First-principles data

Rb2TiBr6 (space group Fm-3m) by the Bethe-Salpeter equation (on r2SCAN's bands) => binding energy of the lowest singlet exciton by the Bethe-Salpeter equation 1.224 eV, height of the first bright exciton above the lowest singlet 404 meV, total oscillator strength of the first bright exciton 1.05 per nm³, height of the lowest singlet exciton above the lowest triplet 137.7 meV